Formula & Space group & Theory & Remark & Result \\
\hline
CaSi2B2O8 & Pnma & PBE0 & - & unit cell volume (Z = 4) 548.1 Å³ \\
MgCdSc3Ag & No. 139 & HSE06 & - & conventional cell volume (Z = 4) 520.4 Å³; volume per atom 21.68 Å³ \\
Fe3PtNi2 & No. 65 & r²SCAN & - & unit cell volume (12 atoms) 145.4 Å³; volume per atom 12.12 Å³ \\
Be4Sn4P4BiSb3 & No. 1 & MACE-MPA-0 (machine-learned potential) & - & unit-cell volume 383.6 Å³; number of atoms in the cell 16 \\
YInSc2Ga2N6 & No. 8 & PBEsol & - & unit cell volume 293.8 Å³; number of formula units Z 2 \\
Na3Mn2Cl8 & No. 12 & r2SCAN+U+rVV10 & - & cell volume 600.1 Å³; number of atoms in the cell 26 \\
Na2CuSbS4 & No. 38 & r²SCAN & - & volume of the conventional unit cell 401.9 Å³; number of formula units Z 2; volume per atom 25.12 Å³ \\
Ag2ZrIn & No. 99 & r²SCAN & - & unit-cell volume 78.68 Å³; number of formula units Z 1; volume per atom 19.67 Å³ \\
RbTlCl2F2 & Cmcm & HSEsol & - & unit cell volume (24 atoms) 605.0 Å³ \\
β-sodium disulfide & No. 194 & vdW-DF3-opt2 & - & unit cell volume 173.3 Å³; number of formula units Z 2 \\
V2NiPd5 & I4/mmm & r²SCAN & doubtful & volume of the conventional unit cell (Z = 2) 225.2 Å³; volume per atom 14.08 Å³ \\
Ag2SnTe2 & No. 194 & r2SCAN+rVV10 & - & volume of the unit cell (20 atoms) 547.2 Å³ \\
Sc3PdS & No. 63 & r²SCAN & - & cell volume (20 atoms) 399.0 Å³; volume per atom 19.95 Å³ \\
MgCd2ZnTe4 & No. 25 & r2SCAN-L & - & unit cell volume 265.2 Å³; number of formula units Z 1; volume per atom 33.15 Å³ \\
Li2Tl2PuS4 & No. 12 & r²SCAN & - & unit cell volume 419.0 Å³; number of atoms in the cell 18 \\
Zr5Nb9C4 & No. 99 & r²SCAN & - & cell volume 293.4 Å³; number of atoms in the cell 18 \\
RuRhNiAl3 & No. 99 & LDA & - & cell volume V (Z = 1) 74.85 Å³ \\
YScNb2Ge2 & No. 99 & PBEsol & - & conventional cell volume 117.4 Å³; number of formula units Z 1 \\
CuAg3Si2Se6 & No. 1 & PBEsol & - & volume of the conventional unit cell 276.5 Å³; number of formula units Z 1 \\
K2Pb2O3 & No. 199 & r2SCAN+rVV10 & - & unit cell volume 582.1 Å³; number of formula units Z 4 \\
KSrTbBr6 & No. 163 & r2SCAN+rVV10 & - & unit cell volume (Z = 2) 665.1 Å³; volume per atom 36.95 Å³ \\
LiMg3Ga3Te8 & No. 7 & r²SCAN & - & volume of the unit cell (30 atoms) 971.1 Å³ \\
Ba5Nb4O15 & No. 164 & revPBE & - & cell volume V 361.2 Å³; number of atoms in the cell 24 \\
CrAsSe & No. 198 & PBEsol & - & unit cell volume 218.8 Å³; number of atoms in the cell 12 \\